DFT results

* hexagonal Mg2HfB6 (P6/mmm, #191): r2SCAN+rVV10 solar-weighted absorptance of a planar surface 51 %, Q_LSP (−ε′/ε″) at 633 nm 0.01, 633 nm reflectivity 47 %, polarised reflectance contrast ΔR at 633 nm 5 points